Computed values

AlZnAsSe (R3m, #160) was studied in HSE06, where its volume of the conventional unit cell (hexagonal axes) equals 276.1 Å³, its number of formula units Z equals 3 and its volume per atom equals 23.01 Å³. PtNi$_3$V$_6$ (Amm2, #38) was studied in PBEsol, where its volume of the conventional unit cell (20 atoms) equals 245.3 Å³. Within PET-MAD-S 1.6 (machine-learned potential), AlNiPtAs (Pmn2$_1$, #31) is found to have a volume of the conventional unit cell of 118.0 Å³ and a number of formula units Z of 2. Ge$_4$SSe$_2$Te (Cm, #8) was studied in PET-OMat-S (machine-learned potential), where its volume of the conventional unit cell equals 392.0 Å³ and its number of atoms in the cell equals 16. CaGa3Ge (Cm) was studied in r2SCAN, where its volume of the conventional unit cell equals 207.2 Å³ and its number of atoms in the cell equals 10. Ba4SrO5 (I4/m) was studied in PBEsol, where its volume of the conventional unit cell (20 atoms) equals 397.9 Å³. Within r2SCAN+U+rVV10, CoAl2O4 (Fd-3m) is found to have a volume of the conventional unit cell (56 atoms) of 529.8 Å³. Pt$_{17}$PdS$_{36}$ (P2/m, #10) was studied in r2SCAN+rVV10, where its volume of the conventional unit cell equals 1007 Å³ and its number of atoms in the cell equals 54.